Calculated properties

Crystal  Symmetry  Case  Functional  Remark  Result
amorphous Hf54Sr46 oxide  -  -  r²SCAN+rVV10  a learned potential made the glass  average Hf Born effective charge Z* 4.48 e; average O Born effective charge Z* -2.32 e; average Sr Born effective charge Z* 2.51 e
triclinic Pt3Ba4O9  P1, no. 1  -  r²SCAN  -  rate of change of the band gap with pressure 15.3 meV/GPa; calculated derivative of the band gap with respect to ln V -1.52 eV; calculated dE_g^dir/d ln V -1.68 eV; incompressibility K 99.8 GPa
BiSbPo3  R3m  -  r²SCAN+rVV10  -  Sb–Po nearest-neighbor distance 3.10 Å; Bi–Po nearest-neighbor distance 3.15 Å
orthorhombic AgIO3  Pca21, no. 29  -  r²SCAN  -  cohesion energy 2.85 eV atom⁻¹
LaRhNiSnSb  P4/nmm  (100) surface, 4.4 Å film  SG4  -  E_vac − E_F 3.78 eV
Ca2ZnSnO5  Cmc21  -  r²SCAN  -  one-dimensional r.m.s. amplitude of vibration of calcium atoms at 298 K 0.092 Å; one-dimensional r.m.s. amplitude of vibration of zinc atoms at 298 K 0.081 Å; one-dimensional r.m.s. amplitude of vibration of tin atoms at 298 K 0.066 Å; one-dimensional r.m.s. amplitude of vibration of oxygen atoms at 298 K 0.085 Å
tetragonal Al3RuCo2  P4/mmm, no. 123  -  r²SCAN  -  lattice parameter a 2.890 Å; lattice constant c 8.623 Å; crystallographic density D_x 6.912 g/cm³; mean distance to the closest neighbouring atom 2.488 Å
tetragonal SnIn2ZnAs4(001) surface  I-42m, no. 121  terminated by half a plane of In over 2 As, from the bulk band edges  r²SCAN+rVV10  -  valence band maximum below the vacuum level 4.61 eV
tetragonal SnAl2Mn  P42/mnm, no. 136  spin polarisation off  r²SCAN  -  crystallographic density D_x 5.36 g/cm³; crystal binding energy relative to isolated atoms 3.34 eV atom⁻¹
tetragonal ZnRuMn2N  P4/mmm, no. 123  -  r²SCAN  -  ΔH_f -0.29 eV atom⁻¹
amorphous HfO2  -  nitrogen interstitial (N_i), site-averaged  HSE  this method missed its lab check; a learned potential made the glass  vertical transition level (0 → +1) relative to the valence band maximum 0.65 eV; unrelaxed charge transition level, energy below E_CBM, 0 → +1 in the 0 geometry 4.97 eV; vertical transition level (0 → -1) relative to the valence band maximum 4.30 eV; unrelaxed charge transition level, energy below E_CBM, 0 → -1 in the 0 geometry 1.32 eV; vertical transition level (-1 → 0) relative to the valence band maximum 0.69 eV; unrelaxed charge transition level, energy below E_CBM, -1 → 0 in the -1 geometry 4.92 eV
monoclinic C5H4ClNO2  P21/c, no. 14  -  r²SCAN+rVV10 shifted to the HSE06 gap  -  refractive index along the a axis at 589 nm 1.77; b-axis refractive index at 589 nm 1.88; refractive index at 589 nm normal to the ab plane 1.97
orthorhombic In2TlF7  Cmmm, no. 65  -  r²SCAN  -  convex hull distance ΔE_hull 0.0 meV per atom; crystal binding energy relative to isolated atoms 3.97 eV atom⁻¹; crystallographic density D_x 6.16 g/cm³; E_form (SOC) -2.644 eV atom⁻¹
rhombohedral Ir3La8  R-3, no. 148  -  r²SCAN  -  lanthanum 5d density of states at the Fermi energy per eV per lanthanum atom 1.08; lanthanum 4f density of states at the Fermi energy per eV per lanthanum atom 0.10; iridium 5d density of states at the Fermi energy per eV per iridium atom 0.20
orthorhombic BiLaTe  Pnma, no. 62  -  r²SCAN+rVV10  -  nearest-neighbour spacing d(Bi–Bi) 3.03 Å; La–Te nearest-neighbor distance 3.29 Å
YZr3Ir2  Pmc21  (001) surface, ending in half a plane of Zr over Zr and Ir  r²SCAN  -  E_vac − E_F 3.16 eV
orthorhombic SnCdAg2Se2S2  Fmm2, no. 42  -  r²SCAN+rVV10 shifted to the HSE06 gap  -  calculated absorption onset relative to the band gap 0.07 eV; absorption threshold for vertical transitions at α = 10 μm⁻¹ 2.21 eV; direct absorption coefficient at 589 nm 8.8 per μm; ideal solar cell efficiency η (thickness L = 0.5 μm, direct absorption) 27.9 %
monoclinic Ag2Mg3Sc2  C2/m, no. 12  -  r²SCAN  -  ρλ product along the least favorable axis 16.1 ×10⁻¹⁶ Ω m²
tetragonal W3VTi2  P4/mmm, no. 123  -  HSE  -  electronic density of states near the Fermi level (within about 0.2 eV) 1.098 states/eV per atom
tetragonal AuCu4La2Ge3  P-4m2, no. 115  -  r²SCAN  -  shear modulus G 38.8 GPa; tensile modulus 103 GPa; negative ratio of transverse to axial strain 0.33; crystallographic density D_x 8.54 g/cm³; incompressibility K 103 GPa; universal elastic anisotropy index 0.36
tetragonal CdKAs(100) surface  P4/nmm, no. 129  11.3 Å thick film  HSE  -  calculated E_g 0.75 eV
beta-Si3N4  P63/m, no. 176  antisite silicon on the nitrogen sublattice neighboring boron incorporated on the silicon sublattice (SiN–BSi)  r²SCAN  B_Si–Si_N can rearrange into a lower defect  (2+/1+) double donor level above the valence band 0.84 eV
AlB2-type YSi2 (11-20)/Ge4As2Te7 (0001)  -  -  r²SCAN+rVV10  this method failed a lab check: work of separation  work of separation 0.606 J m-2
tetragonal ZnAu4Mg3  P4/mmm, no. 123  -  GGA-PBEsol  -  volume 16.8 Å^3/atom